VSiC2 in P3m1 by DFT-HSE06 → density of states within about 0.4 eV of the Fermi level 0.215 states/eV per atom
A15 niobium-tin in Pm-3n, hafnium-on-niobium substitution, 1 in 24 by DFT-PBEsol → density of states within about 0.4 eV of the Fermi level 1.158 states/eV per atom